formula; method; remark; result
non-crystalline Hf33.8Si4.6O30.8N30.8; r2SCAN+rVV10; a learned potential made the glass; "harmonic heat capacity (100 K) 0.111 J/(g K); harmonic heat capacity (150 K) 0.161 J/(g K); harmonic heat capacity (200 K) 0.202 J/(g K); harmonic heat capacity (250 K) 0.233 J/(g K); harmonic heat capacity (300 K) 0.258 J/(g K); harmonic heat capacity (400 K) 0.290 J/(g K)"
amorphous Hf72Si28 oxynitride with 50% N; r2SCAN+rVV10; a learned potential made the glass; "harmonic heat capacity (100 K) 0.117 J/(g K); harmonic heat capacity (150 K) 0.172 J/(g K); harmonic heat capacity (200 K) 0.218 J/(g K); harmonic heat capacity (250 K) 0.255 J/(g K); harmonic heat capacity (300 K) 0.284 J/(g K); harmonic heat capacity (400 K) 0.323 J/(g K)"
non-crystalline (Si0.84Ti0.16)O2; r2SCAN+rVV10; a learned potential made the glass; "harmonic heat capacity (100 K) 0.265 J/(g K); harmonic heat capacity (150 K) 0.410 J/(g K); harmonic heat capacity (200 K) 0.532 J/(g K); harmonic heat capacity (250 K) 0.634 J/(g K); harmonic heat capacity (300 K) 0.719 J/(g K); harmonic heat capacity (400 K) 0.849 J/(g K)"
amorphous iron-copper-boron (72 at.% Fe, 5 at.% Cu and 23 at.% B); r²SCAN; a learned potential made the glass; "harmonic heat capacity (500 K) 0.510 J/(g K); harmonic heat capacity (600 K) 0.520 J/(g K)"
non-crystalline germanium-tellurium (35 at.% Ge and 65 at.% Te); r2SCAN+rVV10; a learned potential made the glass; "harmonic heat capacity (100 K) 0.183 J/(g K); harmonic heat capacity (150 K) 0.205 J/(g K); harmonic heat capacity (200 K) 0.215 J/(g K); harmonic heat capacity (250 K) 0.220 J/(g K); harmonic heat capacity (300 K) 0.223 J/(g K); harmonic heat capacity (400 K) 0.226 J/(g K)"
non-crystalline Pb19.7O60.1Si20.2; r2SCAN+rVV10; a learned potential made the glass; "harmonic heat capacity (500 K) 0.379 J/(g K); harmonic heat capacity (600 K) 0.395 J/(g K)"
amorphous cobalt-yttrium-iron-boron (45 at.% Co, 18 at.% Y, 10 at.% Fe and 27 at.% B); r²SCAN; a learned potential made the glass; "harmonic heat capacity (100 K) 0.223 J/(g K); harmonic heat capacity (150 K) 0.306 J/(g K); harmonic heat capacity (200 K) 0.358 J/(g K); harmonic heat capacity (250 K) 0.392 J/(g K); harmonic heat capacity (300 K) 0.416 J/(g K); harmonic heat capacity (400 K) 0.443 J/(g K)"
non-crystalline La-Si-O (cation ratio La:Si = 58:42); r2SCAN+rVV10; a learned potential made the glass; "harmonic heat capacity (500 K) 0.488 J/(g K); harmonic heat capacity (600 K) 0.508 J/(g K)"
non-crystalline Si-Al-Hf-O (cation ratio Si:Al:Hf = 40:31:29); r2SCAN+rVV10; a learned potential made the glass; "harmonic heat capacity (100 K) 0.169 J/(g K); harmonic heat capacity (150 K) 0.265 J/(g K); harmonic heat capacity (200 K) 0.344 J/(g K); harmonic heat capacity (250 K) 0.409 J/(g K); harmonic heat capacity (300 K) 0.461 J/(g K); harmonic heat capacity (400 K) 0.536 J/(g K)"
amorphous copper-lanthanum-magnesium (64 at.% Cu, 23 at.% La and 13 at.% Mg); r²SCAN; a learned potential made the glass; "harmonic heat capacity (100 K) 0.241 J/(g K); harmonic heat capacity (150 K) 0.283 J/(g K); harmonic heat capacity (200 K) 0.301 J/(g K); harmonic heat capacity (250 K) 0.311 J/(g K); harmonic heat capacity (300 K) 0.316 J/(g K); harmonic heat capacity (400 K) 0.322 J/(g K)"
non-crystalline Zn-Mg-Al-Ga-O (cation ratio Zn:Mg:Al:Ga = 49:26:18:7); r2SCAN+rVV10; a learned potential made the glass; "harmonic heat capacity (100 K) 0.244 J/(g K); harmonic heat capacity (150 K) 0.369 J/(g K); harmonic heat capacity (200 K) 0.470 J/(g K); harmonic heat capacity (250 K) 0.545 J/(g K); harmonic heat capacity (300 K) 0.601 J/(g K); harmonic heat capacity (400 K) 0.672 J/(g K)"
non-crystalline Hf32Si5.7O36.1N26.2; r2SCAN+rVV10; a learned potential made the glass; "harmonic heat capacity (100 K) 0.114 J/(g K); harmonic heat capacity (150 K) 0.166 J/(g K); harmonic heat capacity (200 K) 0.208 J/(g K); harmonic heat capacity (250 K) 0.241 J/(g K); harmonic heat capacity (300 K) 0.266 J/(g K); harmonic heat capacity (400 K) 0.300 J/(g K)"
non-crystalline silver-phosphorus-tellurium-selenium (13 at.% Ag, 9 at.% P, 73 at.% Te and 5 at.% Se); r2SCAN+rVV10; a learned potential made the glass; "harmonic heat capacity (500 K) 0.217 J/(g K); harmonic heat capacity (600 K) 0.217 J/(g K)"
non-crystalline Si-Al-B-O (cation ratio Si:Al:B = 68:21:11); r2SCAN+rVV10; a learned potential made the glass; "harmonic heat capacity (500 K) 0.998 J/(g K); harmonic heat capacity (600 K) 1.06 J/(g K)"
a-Co9P; r²SCAN; "a learned potential made the glass; some cells are partly ordered"; "harmonic heat capacity (500 K) 0.430 J/(g K); harmonic heat capacity (600 K) 0.434 J/(g K)"
non-crystalline germanium-tellurium-selenium (16 at.% Ge, 22 at.% Te and 62 at.% Se); r2SCAN+rVV10; a learned potential made the glass; "harmonic heat capacity (100 K) 0.204 J/(g K); harmonic heat capacity (150 K) 0.238 J/(g K); harmonic heat capacity (200 K) 0.254 J/(g K); harmonic heat capacity (250 K) 0.263 J/(g K); harmonic heat capacity (300 K) 0.268 J/(g K); harmonic heat capacity (400 K) 0.274 J/(g K)"